Computed values

DFT (PBEsol) predicts that YPdAuAg (F222) has a volume of the unit cell of 290.7 Å³ and a number of atoms in the cell of 16.